r2SCAN gives Al6 Gd2 Pt1 Si4 [R-3m] a total magnetic moment per atom of 1.10 Bohr magnetons per atom.